orthorhombic In3As2Sb [#71] by r²SCAN → distance from As to its farthest first-shell neighbor 2.935 Å